First-principles data

| formula | symmetry | functional | remark | result |
|---|---|---|---|---|
| TlAgTe$_2$ | I$\bar{4}$m2, No. 119 | DFT-r2SCAN | - | unit cell volume 239.6 Å³; number of atoms in the cell 8 |
| SrLaBiZrO6 | R3 | DFT-PBEsol | - | unit cell volume (hexagonal axes) 469.9 Å³; number of atoms in the cell 30 |
| body-centered cubic tantalum | - | DFT-PBE | - | unit cell volume (2 atoms) 36.61 Å³ |
| HfRhCu$_2$ | I4/mmm, No. 139 | DFT-r2SCAN | - | unit cell volume (8 atoms) 113.8 Å³ |
| Bi$_7$Ta$_3$O$_{18}$ | C2/m, No. 12 | DFT-r2SCAN | - | unit cell volume 1634 Å³; number of formula units Z 4 |
| VMnGa | I4mm, No. 107 | DFT-r2SCAN | - | unit cell volume (Z = 2) 74.98 Å³ |
| FeSn$_2$TaO$_8$ | Immm, No. 71 | MACE-MPA-0 (machine-learned potential) | not the ground state | unit cell volume 579.7 Å³; number of atoms in the cell 48 |
| Zr$_2$Re | I4/mmm, No. 139 | DFT-r2SCAN | - | unit cell volume (6 atoms) 120.0 Å³ |
| ScInN$_2$ | R$\bar{3}$m, No. 166 | PET-OMAD-S (machine-learned potential) | - | unit cell volume (hexagonal axes) 142.1 Å³; number of formula units Z 3; volume per atom 11.84 Å³ |
| CoCrSbO$_6$ | P4$_2$nm, No. 102 | r2SCAN+U | - | unit cell volume 179.6 Å³; number of atoms in the cell 18; volume per atom 9.980 Å³ |
| Ba$_2$PtPdSn$_4$ | Amm2, No. 38 | MACE-MPA-0 (machine-learned potential) | - | unit cell volume (Z = 2) 449.2 Å³ |
| CaUO4 | R-3m | r2SCAN+rVV10 | - | unit cell volume (hexagonal axes) 226.6 Å³; number of atoms in the cell 18 |
| Ni$_2$GeSi | Pmn2$_1$, No. 31 | DFT-PBEsol | - | unit cell volume 99.74 Å³; number of formula units Z 2 |
| Cu$_2$GeSe$_3$ (copper germanium selenide) | Cc, No. 9 | DFT-r2SCAN | - | unit cell volume 517.2 Å³; number of atoms in the cell 24 |
| Ba3SrTa2O9 | P63/mmc | DFT-PBEsol | - | unit cell volume 492.1 Å³; number of formula units Z 2; volume per atom 16.40 Å³ |
| In4ISe2S | Cm | DFT-PBE | - | unit cell volume 514.6 Å³; number of formula units Z 2 |
| Ga$_3$B$_3$N$_5$P | P$\bar{6}$m2, No. 187 | rev-vdW-DF2 | - | unit cell volume (12 atoms) 164.3 Å³ |
| Ba$_2$LaRuS$_5$O | I4mm, No. 107 | DFT-PBEsol | not the ground state | unit cell volume (20 atoms) 469.2 Å³ |
| Sc$_2$Pt$_3$Cu$_2$ | C2/m, No. 12 | DFT-r2SCAN | - | unit cell volume 222.7 Å³; number of formula units Z 2 |
| KAl$_2$SbO$_6$ | C2/m, No. 12 | DFT-r2SCAN | - | unit cell volume 1458 Å³; number of formula units Z 12; volume per atom 12.15 Å³ |
| BaClBr | P4/nmm, No. 129 | DFT (LDA) | - | unit cell volume 196.4 Å³; number of atoms in the cell 6 |
| Hg$_2$Zn$_3$Se$_2$S$_2$Te | Pm, No. 6 | DFT-r2SCAN | - | unit cell volume 503.4 Å³; number of formula units Z 2 |
| BaSrMgGa$_2$As$_4$ | Cm, No. 8 | SevenNet-0 (machine-learned potential) | - | unit cell volume (18 atoms) 459.3 Å³ |
| TiMo | Cmmm, No. 65 | optB88-vdW | - | unit cell volume (Z = 2) 63.76 Å³ |
| Ag$_3$Ti$_3$I$_{14}$ | P1, No. 1 | r2SCAN+rVV10 | - | unit cell volume 746.0 Å³; number of atoms in the cell 20 |
| AgScAu2Si2 | Amm2 | r2SCAN+SOC | - | unit cell volume 209.6 Å³; number of formula units Z 2 |
| Cd$_3$W$_2$N$_6$ | I4/mmm, No. 139 | DFT-r2SCAN | - | unit cell volume (Z = 2) 291.4 Å³ |
| RbCoF$_4$ | C2/c, No. 15 | r2SCAN+U | - | unit cell volume 355.7 Å³; number of formula units Z 4 |
| RhCoHgAl | F$\bar{4}$3m, No. 216 | DFT-r2SCAN | doubtful: the cells may be in different spin or electronic states, so their differences needn't come from the stated change | unit cell volume (Z = 4) 237.9 Å³ |
| NdCo2Al | Pmma, orthorhombic | DFT-r2SCAN | - | unit cell volume 143.7 Å³; number of atoms in the cell 8 |
| VGa$_2$ | P6$_4$22, No. 181 | DFT-PBEsol | - | unit cell volume (9 atoms) 131.4 Å³ |
| Sr$_2$AgO$_4$ | I4/mmm, No. 139 | DFT-HSE06 | - | unit cell volume (Z = 2) 201.6 Å³ |